- alpha-TeO2 in P41212: r2SCAN + SOC SOC-induced valence-band spin splitting 1 meV, conduction band spin-splitting energy 53 meV
- Sr3AlSb3 in Pnma: DFT-HSE06 computed min. direct gap 0.75 eV, computed band gap with SOC 0.58 eV, computed direct band gap with SOC 0.58 eV [expt.: Sr3AlSb3 (Cmce): band gap 0.7 eV]
- C10H22N2O in C2/c, No. 15: r2SCAN+rVV10 computed min. direct gap 5.37 eV
- Cu2ZnZrS2Te2 in Fmm2, at 4 GPa: DFT-PBEsol average volume per atom 20.5 Å3/atom